Simulation summary

Within r2SCAN+U, Ce4UO10 in I4/m is found to have an electrons per atom (filled shells, U 5f) of 2.4, a band centre from the Fermi level (filled shells, U 5f) of -2.88 eV, an electrons per atom (filled shells, O 2p) of 4.7 and a band centre from the Fermi level (filled shells, O 2p) of -3.95 eV.

CoPaF6 in R-3 was studied in r2SCAN+U, where its electrons per atom (filled shells, Co 3d) equals 7.1, its band centre from the valence band top (filled shells, Co 3d) equals -4.88 eV, its electrons per atom (filled shells, Pa 6d) equals 1.1, its band centre from the valence band top (filled shells, Pa 6d) equals -7.35 eV, its electrons per atom (filled shells, Pa 5f) equals 1.7 and its band centre from the valence band top (filled shells, Pa 5f) equals -2.43 eV.

Within r²SCAN, ZrIr4Zn2Ga in P4/mmm is found to have an electrons per atom (filled shells, Ga 4s) of 1.2, a band centre from the Fermi level (filled shells, Ga 4s) of -7.98 eV, an electrons per atom (filled shells, Ga 4p) of 2.6 and a band centre from the Fermi level (filled shells, Ga 4p) of -4.60 eV.

SrVO3Cl in Pnma was studied in r²SCAN, where its electrons per atom (filled shells, V 3d) equals 2.9, its band centre from the valence band top (filled shells, V 3d) equals -3.67 eV, its electrons per atom (filled shells, O 2p) equals 4.8, its band centre from the valence band top (filled shells, O 2p) equals -2.57 eV, its electrons per atom (filled shells, Cl 3p) equals 5.7 and its band centre from the valence band top (filled shells, Cl 3p) equals -0.83 eV.

Within r2SCAN+rVV10, the rubidium cerium uranium telluride Rb2CeUTe4 in P2/m, monoclinic is found to have an electrons per atom (filled shells, Rb 4p) of 6.0, a band centre from the valence band top (filled shells, Rb 4p) of -12.15 eV, an electrons per atom (filled shells, Ce 5d) of 1.8, an electrons per atom (filled shells, Ce 4f) of 1.2, a band centre from the valence band top (filled shells, Ce 4f) of -0.65 eV and an electrons per atom (filled shells, U 6d) of 1.9.

intermetallic La3Mg3PdIn2 in P-62m, hexagonal was studied in r²SCAN, where its electrons per atom (filled shells, La 5d) equals 2.3, its band centre from the Fermi level (filled shells, La 5d) equals -1.39 eV, its electrons per atom (filled shells, La 4f) equals 0.1, its band centre from the Fermi level (filled shells, La 4f) equals -1.08 eV, its electrons per atom (filled shells, Pd 4d) equals 9.4 and its band centre from the Fermi level (filled shells, Pd 4d) equals -3.05 eV.

Within r2SCAN+rVV10, SbO2H5F6 in P-1, triclinic is found to have an electrons per atom (filled shells, Sb 5s) of 0.6, a band centre from the valence band top (filled shells, Sb 5s) of -7.42 eV, an electrons per atom (filled shells, Sb 5p) of 0.8, a band centre from the valence band top (filled shells, Sb 5p) of -4.11 eV, an electrons per atom (filled shells, O 2p) of 5.0 and a band centre from the valence band top (filled shells, O 2p) of -3.16 eV.

the potassium chromium bromide K4CrBr6 in C2/c, monoclinic was studied in r2SCAN+U+rVV10, where its electrons per atom (filled shells, K 3p) equals 6.0, its band centre from the valence band top (filled shells, K 3p) equals -13.59 eV, its electrons per atom (filled shells, Cr 3d) equals 4.6, its band centre from the valence band top (filled shells, Cr 3d) equals -1.99 eV, its electrons per atom (filled shells, Br 4p) equals 5.7 and its band centre from the valence band top (filled shells, Br 4p) equals -2.83 eV.